Simulation summary

- Rh₃Ni (Pm3̄m), (111) facet, film thickness 6.4 Å: DFT (PBEsol) calculated band gap 0.0 eV
- Pb₃MoO₆ (R3̄): hybrid DFT (HSE06) calculated band gap 2.1 eV
- Sc₈CO₃S₃ (R3̄m): hybrid DFT (HSE06) calculated band gap 0.0 eV
- InSeCl (P21/c): hybrid DFT (HSE06) calculated band gap 2.9 eV